Ga4AlInN6 [Cmmm], +1.6% uniaxial strain along [001] by HSE => maximum distance from Ga to its first-shell neighbors 2.178 Å, average lateral strain -0.486 %
LiCuGa$_2$Se$_2$S$_2$ [C2, #5], biaxially strained by -1.2% in the (010) plane by HSE => maximum distance from Ga to its first-shell neighbors 2.404 Å, strain perpendicular to the (010) plane 1.333 %